Calculated properties

cubic Th2Rh6B [Fm-3m, No. 225] by r²SCAN => electrons per atom (filled shells, B 2p) 2.3, band centre from the Fermi level (filled shells, B 2p) -4.53 eV
monoclinic CaV3O5 [P2_1/m, No. 11] by r²SCAN+U => electrons per atom (filled shells, V 3d) 3.3, band centre from the valence band top (filled shells, V 3d) -2.54 eV, electrons per atom (filled shells, O 2p) 5.1, band centre from the valence band top (filled shells, O 2p) -5.04 eV
tetragonal CaMnPdAs2 [I-4m2, No. 119] by r²SCAN => electrons per atom (filled shells, Mn 3d) 5.6, band centre from the Fermi level (filled shells, Mn 3d) -3.26 eV, electrons per atom (filled shells, Pd 4d) 9.3, band centre from the Fermi level (filled shells, Pd 4d) -3.45 eV, electrons per atom (filled shells, As 4s) 1.7, band centre from the Fermi level (filled shells, As 4s) -11.63 eV
orthorhombic ScNi6Ge6 [Immm, No. 71] by r²SCAN => electrons per atom (filled shells, Ge 4p) 2.9, band centre from the Fermi level (filled shells, Ge 4p) -4.33 eV
Rb2Na2CeO4 [C2/m] by r²SCAN => electrons per atom (filled shells, Rb 4p) 5.9, band centre from the valence band top (filled shells, Rb 4p) -10.10 eV, electrons per atom (filled shells, Ce 5d) 1.5, band centre from the valence band top (filled shells, Ce 5d) -1.61 eV, electrons per atom (filled shells, Ce 4f) 0.9, band centre from the valence band top (filled shells, Ce 4f) -0.48 eV
orthorhombic Ag2Ta3TeS6 [Amm2, No. 38] by r²SCAN => electrons per atom (filled shells, Ag 4d) 9.9, band centre from the Fermi level (filled shells, Ag 4d) -3.89 eV, electrons per atom (filled shells, Ta 5d) 4.0, electrons per atom (filled shells, Te 5s) 1.9, band centre from the Fermi level (filled shells, Te 5s) -10.99 eV, electrons per atom (filled shells, Te 5p) 4.2
Cs3NdMo3O12 [Pnma] by r²SCAN => electrons per atom (filled shells, Cs 5p) 6.0, band centre from the valence band top (filled shells, Cs 5p) -5.95 eV, electrons per atom (filled shells, Nd 5d) 1.1, band centre from the valence band top (filled shells, Nd 5d) -2.77 eV, electrons per atom (filled shells, Mo 4d) 3.4, band centre from the valence band top (filled shells, Mo 4d) -3.38 eV
triclinic Cu2NiTi3(PO4)6 [P1, No. 1] by r²SCAN+U => electrons per atom (filled shells, P 3p) 1.0, band centre from the valence band top (filled shells, P 3p) -5.59 eV, electrons per atom (filled shells, O 2p) 5.0, band centre from the valence band top (filled shells, O 2p) -3.39 eV
rhombohedral Hf2Rh3In2 [R-3m, No. 166] by r²SCAN => electrons per atom (filled shells, Hf 5d) 2.8, band centre from the Fermi level (filled shells, Hf 5d) -3.14 eV, electrons per atom (filled shells, Rh 4d) 8.3, band centre from the Fermi level (filled shells, Rh 4d) -3.08 eV, electrons per atom (filled shells, In 5s) 1.1, band centre from the Fermi level (filled shells, In 5s) -6.44 eV
monoclinic Rb2RaCd2O4 [C2/m, No. 12] by r²SCAN => electrons per atom (filled shells, Rb 4p) 6.0, band centre from the valence band top (filled shells, Rb 4p) -10.32 eV, electrons per atom (filled shells, Cd 4d) 9.9, band centre from the valence band top (filled shells, Cd 4d) -7.00 eV, electrons per atom (filled shells, O 2p) 5.3, band centre from the valence band top (filled shells, O 2p) -1.22 eV
triclinic In6Sn8S19 [P1, No. 1] by r²SCAN => electrons per atom (filled shells, S 3p) 4.6, band centre from the valence band top (filled shells, S 3p) -3.01 eV
trigonal CsAgSnCl6 [P312, No. 149] by r²SCAN+rVV10 => electrons per atom (filled shells, Sn 5p) 1.7, electrons per atom (filled shells, Cl 3p) 5.5, band centre from the valence band top (filled shells, Cl 3p) -2.55 eV
triclinic CsRb2CrF6 [P-1, No. 2] by r²SCAN+U => electrons per atom (filled shells, Cs 5p) 5.9, band centre from the valence band top (filled shells, Cs 5p) -6.97 eV, electrons per atom (filled shells, Rb 4p) 6.0, band centre from the valence band top (filled shells, Rb 4p) -9.44 eV, electrons per atom (filled shells, Cr 3d) 3.9, band centre from the valence band top (filled shells, Cr 3d) -1.92 eV
hexagonal CePrH2Cl4 [P-6m2, No. 187] by r²SCAN+rVV10 => electrons per atom (filled shells, Ce 5d) 1.7, electrons per atom (filled shells, Ce 4f) 1.2, band centre from the valence band top (filled shells, Ce 4f) -0.32 eV, electrons per atom (filled shells, Pr 5d) 1.7, electrons per atom (filled shells, H 1s) 1.1, band centre from the valence band top (filled shells, H 1s) -3.48 eV
orthorhombic LiPb2PaS5 [Cmc2_1, No. 36] by r²SCAN+rVV10 => electrons per atom (filled shells, Pb 6s) 1.9, band centre from the valence band top (filled shells, Pb 6s) -6.79 eV, electrons per atom (filled shells, Pb 6p) 1.5, electrons per atom (filled shells, Pa 6d) 2.8, electrons per atom (filled shells, Pa 5f) 1.7, band centre from the valence band top (filled shells, Pa 5f) -1.61 eV
Ba2IrAgC [P4/mmm] by r²SCAN => electrons per atom (filled shells, C 2p) 3.6, band centre from the Fermi level (filled shells, C 2p) -3.00 eV
triclinic C10H6Br2O2S3 [P-1, No. 2] by r²SCAN+rVV10 => electrons per atom (filled shells, S 3p) 3.0, band centre from the valence band top (filled shells, S 3p) -4.49 eV, electrons per atom (filled shells, Br 4p) 4.9, band centre from the valence band top (filled shells, Br 4p) -3.01 eV
hexagonal YPdGa [P-62m, No. 189] by r²SCAN => electrons per atom (filled shells, Y 4d) 2.0, band centre from the Fermi level (filled shells, Y 4d) -2.45 eV, electrons per atom (filled shells, Pd 4d) 9.2, band centre from the Fermi level (filled shells, Pd 4d) -3.61 eV, electrons per atom (filled shells, Ga 4s) 1.2, band centre from the Fermi level (filled shells, Ga 4s) -6.41 eV
orthorhombic YbPdGa [Pnma, No. 62] by r²SCAN => electrons per atom (filled shells, Yb 5d) 1.8, band centre from the Fermi level (filled shells, Yb 5d) -3.19 eV, electrons per atom (filled shells, Yb 4f) 13.7, band centre from the Fermi level (filled shells, Yb 4f) -0.34 eV, electrons per atom (filled shells, Pd 4d) 9.2, band centre from the Fermi level (filled shells, Pd 4d) -3.47 eV
trigonal LaMgNi2Zn2 [P-3m1, No. 164] by r²SCAN => electrons per atom (filled shells, Zn 3d) 10, band centre from the Fermi level (filled shells, Zn 3d) -7.36 eV
rhombohedral Sn3GeTe4 [R3m, No. 160] by r²SCAN+rVV10 => electrons per atom (filled shells, Sn 5s) 1.9, band centre from the valence band top (filled shells, Sn 5s) -6.57 eV, electrons per atom (filled shells, Sn 5p) 2.0, electrons per atom (filled shells, Ge 4s) 1.9, band centre from the valence band top (filled shells, Ge 4s) -7.80 eV, electrons per atom (filled shells, Ge 4p) 2.2
Ca2Ir2Ga3Al [Cm] by r²SCAN => electrons per atom (filled shells, Al 3p) 2.2, band centre from the Fermi level (filled shells, Al 3p) -3.19 eV
La2PdAgAs2O2 [P-4m2] by r²SCAN => electrons per atom (filled shells, O 2p) 4.7, band centre from the Fermi level (filled shells, O 2p) -3.82 eV
triclinic Sn4O(PO4)2 [P-1, No. 2] by r²SCAN => electrons per atom (filled shells, Sn 5s) 1.6, band centre from the valence band top (filled shells, Sn 5s) -4.02 eV, electrons per atom (filled shells, Sn 5p) 1.2, band centre from the valence band top (filled shells, Sn 5p) -3.39 eV, electrons per atom (filled shells, P 3p) 1.1, band centre from the valence band top (filled shells, P 3p) -6.17 eV